We ran DFT-r2SCAN on RbScS<sub>2</sub> in P6<sub>3</sub>/mmc and found that its volume of the conventional unit cell is 194.6 Å³, its number of formula units Z is 2 and its volume per atom is 24.32 Å³.